Computed values

With DFT-r2SCAN, we obtain for Ho6FeSb2 in P-62m a cell volume V (9 atoms) of 239.0 Å³.
Calculations on rhombohedral Mg₂PtZn₃ in R-3m with DFT-r2SCAN yield a cell volume V (hexagonal axes) of 285.9 Å³ and a number of formula units Z of 3.
With DFT-r2SCAN, we obtain for monoclinic FePd₆ in C2/m a cell volume V of 204.8 Å³ and a number of atoms in the cell of 14.
Calculations on tetragonal Be₂N₂Zn in I4/mmm with DFT-HSE06 yield a volume of the unit cell (10 atoms) of 100.7 Å³.
Calculations on YAlSi2 in P-3m1 with DFT-PBEsol yield a volume of the conventional unit cell of 153.4 Å³ and a number of atoms in the cell of 8.
Calculations on cubic Hf₃TiZn₄ in Im-3m with DFT-HSE06 yield a volume of the unit cell of 278.5 Å³, a number of formula units Z of 2 and a volume per atom of 17.41 Å³.
With DFT-PBEsol, we obtain for trigonal C₄MoSi₂Ta in P3m1 a unit cell volume of 189.3 Å³, a number of formula units Z of 2 and a volume per atom of 11.83 Å³.
Calculations on cubic Cl₆CuSnTl₂ in Fm-3m with r2SCAN+rVV10 yield a volume of the conventional unit cell of 1024 Å³ and a number of formula units Z of 4.
Calculations on GeSi4 in Imma with PET-OMat-S (machine-learned potential) yield a conventional cell volume of 419.7 Å³ and a number of formula units Z of 4.
Calculations on InAl3N2As2 in P3m1 with PET-MAD-S 1.6 (machine-learned potential) yield a volume of the unit cell of 139.6 Å³ and a number of formula units Z of 1.
Calculations on VPd2 in C2/m with DFT-r2SCAN yield a cell volume V of 84.68 Å³ and a number of atoms in the cell of 6.
Calculations on monoclinic Be₂CuHg₂InTe₆ in C2 with r2SCAN+rVV10 yield a unit cell volume (Z = 2) of 681.8 Å³.
Calculations on cubic CoInIrLu in F-43m with SevenNet-l3i5 (machine-learned potential) yield a volume of the conventional unit cell of 274.3 Å³ and a number of formula units Z of 4.
Calculations on Hf2Mn3Ga in P63/mmc with DFT-PBEsol yield a conventional cell volume of 168.7 Å³ and a number of formula units Z of 2.
Calculations on orthorhombic NiSi in Pmmn with PET-OMAD-S (machine-learned potential) yield a volume of the unit cell (Z = 2) of 45.23 Å³.
Calculations on L10 FePt in P4/mmm with EAM (force field) yield a unit cell volume (2 atoms) of 25.69 Å³ and a volume per atom of 12.84 Å³.
With DFT-HSE06, we obtain for SrMgCdInSn in C2 a volume of the conventional unit cell of 278.5 Å³ and a number of formula units Z of 2.
With PET-MAD-S 1.6 (machine-learned potential), we obtain for tetragonal N₂NbTi in P4/mmm a unit cell volume (4 atoms) of 40.76 Å³.
With PET-OMat-S (machine-learned potential), we obtain for Mn2CoNi in I-4m2 a unit cell volume of 89.24 Å³ and a number of atoms in the cell of 8.
Calculations on trigonal Al₂GaIn₃Sb₆ in P3m1 with PET-MAD-S 1.6+D3(BJ) (machine-learned potential) yield a conventional cell volume (Z = 1) of 378.6 Å³.
Calculations on cubic BaBiFeO₆Sr in F-43m with DFT-PBEsol (remark: not the ground state) yield a unit cell volume (40 atoms) of 547.2 Å³.
With DFT (LDA), we obtain for wurtzite MgTe a volume of the conventional unit cell (Z = 2) of 128.8 Å³.
Calculations on tetragonal Mg₃Ru₄Sb₃ in I4/mmm with DFT-r2SCAN yield a volume of the conventional unit cell (Z = 2) of 357.8 Å³ and a volume per atom of 17.89 Å³.
With DFT-PBEsol, we obtain for orthorhombic Ag₂AuBi₂ in Cmce a unit cell volume of 451.1 Å³ and a number of formula units Z of 4.